DFT results

When ordered Mg0.5Cd0.5Te (space group P-4m2, no. 115) (+1.2% equibiaxial strain in (001)) is calculated with r2SCAN, the V/N is 34.7 Å^3/atom.
When Ga3CoHf4 (space group Pmm2, no. 25) is calculated with r2SCAN, the electric field gradient Vzz at Co is 5.00 ×10²¹ V/m², the ηQ(Co) is 0.54, the Co quadrupolar coupling constant CQ (absolute value) is 50.8 MHz and the highest nuclear quadrupole resonance frequency of cobalt is 10.6 MHz.
We ran r2SCAN shifted to the HSE06 gap on Ag2Rb3HAs4O14 (space group P-1, no. 2) and found that its calculated energy difference ΔE (absorption onset minus band gap) is 0.01 eV, its E_onset (direct absorption, α = 10/μm) is 2.36 eV, its α_dir(589 nm) is 0.00 per μm and its theoretical maximum power conversion efficiency of a 0.5 μm thick solar cell from direct absorption is 9.6 %.
When ZnCd5SSe5 (space group P3m1, no. 156) (-1% equibiaxial strain in (0001)) is calculated with GLLB-SC, the electron band mass is 0.11 m0.
We ran r2SCAN on AlPtCa (space group Pnma, no. 62) (remark: metallic, and in good metals electrons carry most of the heat) and found that its κe (Wiedemann–Franz, 300 K) is 33 W/mK, its Pugh's ductility index (B/G) is 2.70, its longitudinal wave velocity is 4.30 km s⁻¹, its shear-wave speed cs is 2.14 km s⁻¹, its mean sound speed is 2.40 km s⁻¹, its Debye characteristic temperature is 264 K and its κ_min is 0.65 W/mK.
We ran LDA on AlAgO2 (space group P3m1, no. 156) and found that its calculated direct gap Eg,dir is 1.826 eV.
When Cu4ScMg (space group F-43m, no. 216) is calculated with WC, the near-Fermi-level density of states (DOS, window half-width ≈ 0.4 eV) is 0.513 states/eV per atom.
When Ca2MgMn2P2O2 (space group I4/mmm) is calculated with r2SCANh, the Eg (r2SCANh) is 1.56 eV and the offset of the lowest direct bandgap above the fundamental bandgap with the r2SCANh hybrid functional is 0.09 eV.
We ran r2SCAN-L on PtB (space group I4_1/amd, no. 141) and found that its near-Fermi-level density of states (DOS, window half-width ≈ 0.2 eV) is 0.339 states/eV per atom.
When Rb2Al2P2S9 (space group Pmn21) is calculated with r2SCAN+rVV10, the E_f is -0.98 eV/atom.
We ran r2SCAN on Ga5Pd2Sr (space group Immm, no. 71) and found that its phonon energy at which the cumulative resistivity at 77 K reaches 50% of its total is 7.7 meV.
When HfO2 (space group Pbca) is calculated with r2SCAN, the electron mass parallel to the c-axis is 1.1 m0, the a-axis electron effective mass is 1.7 m0 and the b-axis electron effective mass is 2.6 m0.